triclinic C22H24O4S2 [P-1, triclinic]
functional: r2SCAN+rVV10
me* at 18° from [101]: 1.1 m_0
effective electron mass at 28° to the b* axis: 2.1 m_0
me* at 3° from [11−1]: 24 m_0

C11H17FN8O3 [P-1]
functional: r2SCAN+rVV10
electron mass 4° off the a-axis: 7.5 m_0
conduction-band effective mass at 16° to the b direction: 9.9 m_0

CsCl4 [P21/c]
functional: r2SCAN+rVV10
me* along b: 47 m_0

monoclinic As2HfO8Ra [C2/m, monoclinic]
functional: r2SCAN
me* along b: 0.43 m_0
electron effective mass along the a axis: 0.48 m_0
electron effective mass perpendicular to the ab plane: 0.53 m_0

orthorhombic CaMnOSe [Pnma, orthorhombic]
functional: r2SCAN
effective electron mass in the c direction: 0.50 m_0
electron effective mass along the a axis: 0.59 m_0
me* along b: 0.67 m_0

rhombohedral O25P6Sn5 [R-3, rhombohedral]
functional: r2SCAN
conduction-band effective mass parallel to the ab plane: 0.98 m_0
effective electron mass in the c direction: 1.2 m_0

orthorhombic BMg2NbO6 [Pnma, orthorhombic]
functional: r2SCAN
effective electron mass in the c direction: 3.8 m_0
me* along b: 6.5 m_0
electron effective mass along the a axis: 7.1 m_0

orthorhombic Al2O3 [Pbcn, orthorhombic]
functional: r2SCAN
effective electron mass in the c direction: 0.38 m_0
me* along b: 0.39 m_0
electron effective mass along the a axis: 0.39 m_0